First-principles data

tetragonal Ir5NiSc2B2 in P4/mbm
functional: r²SCAN
energy above the convex hull: 28 meV atom⁻¹
E_coh: 6.82 eV/atom
electronic density of states at the Fermi level N(E_F): 0.31 per eV per atom
bare electronic specific heat coefficient γ: 7.4 mJ/(mol K²)
volumetric mass density: 14.37 g/cm^3
E_form (SOC): -0.734 eV/atom

fcc Ca in Fm-3m
functional: DFT-LDA
directionally averaged linear coefficient of thermal expansion (CTE) at 300 K: 19.41 ppm/K
mode-averaged Grüneisen parameter at T = 300 K: 1.019
isobaric heat capacity at 300 K: 25.52 J/(mol K)
absolute entropy at 298.15 K: 41.52 J/(mol K)
expt.: linear thermal expansion coefficient 22.3 10⁻⁶/K (α, fcc, 273 to 673 K, average over range), Grüneisen parameter 1.2, heat capacity 25 J/(mol K) (273 to 373 K, mean over range), standard entropy 41.62 J/(mol K) (fcc (A1), 298 K)

tetragonal VGeP in I4mm
functional: PBEsol+DMFT
electronic specific heat coefficient C_el/T: 5.070 mJ/(mol K²)

trigonal BiInAg3Ni in P3m1
functional: PBEsol+DMFT
electronic specific heat coefficient C_el/T: 7.278 mJ/(mol K²)

orthorhombic Ni3Cu5 in Cmmm
functional: PBEsol+DMFT
electronic specific heat coefficient C_el/T: 23.496 mJ/(mol K²)

trigonal W4VS6Se4 in P3m1
functional: PBEsol+DMFT
electronic specific heat coefficient C_el/T: 22.83 mJ/(mol K²)

hexagonal WV2CrN4 in P-6m2, -3% uniaxial deformation along [0001]
functional: PBEsol+DMFT
electronic specific heat coefficient C_el/T: 14.968 mJ/(mol K²)

rhombohedral ScCuTe2 in R3m
functional: r2SCAN+rVV10
constant-volume heat capacity at 50 K: 40.0 J/(mol K)
constant-volume heat capacity at 100 K: 72.8 J/(mol K)
constant-volume heat capacity at 200 K: 91.6 J/(mol K)
constant-volume heat capacity at 298 K: 96.0 J/(mol K)
constant-volume heat capacity at 600 K: 98.8 J/(mol K)
constant-volume heat capacity at 1000 K: 99.6 J/(mol K)

trigonal Ag3LaSb2 in P-3m1
functional: PET-MAD, harmonic, at constant volume, on a structure that the potential relaxed and DFT didn't
harmonic phonon heat capacity at 298 K calculated with a machine-learned potential: 147.0 J/(mol K)

orthorhombic In2Pt2Ca3 in Pbcm
functional: r²SCAN
energy above the convex hull: 2 meV atom⁻¹
E_coh: 4.07 eV/atom
electronic density of states at the Fermi level N(E_F): 0.33 per eV per atom
bare electronic specific heat coefficient γ: 5.53 mJ/(mol K²)
volumetric mass density: 7.11 g/cm^3
E_form (SOC): -0.851 eV/atom

tetragonal AgLiF5 in I-4
functional: r²SCAN
energy above the convex hull: 7 meV atom⁻¹
E_coh: 2.89 eV/atom
electronic density of states at the Fermi level N(E_F): 0.07 per eV per atom
bare electronic specific heat coefficient γ: 1.19 mJ/(mol K²)
volumetric mass density: 3.92 g/cm^3

orthorhombic PtTaS5 in Cmcm
functional: r2SCAN+rVV10
energy above the convex hull: 63 meV atom⁻¹
E_coh: 4.94 eV/atom
electronic density of states at the Fermi level N(E_F): 0.19 per eV per atom
bare electronic specific heat coefficient γ: 3.08 mJ/(mol K²)
volumetric mass density: 6.44 g/cm^3
E_form (SOC): -0.676 eV/atom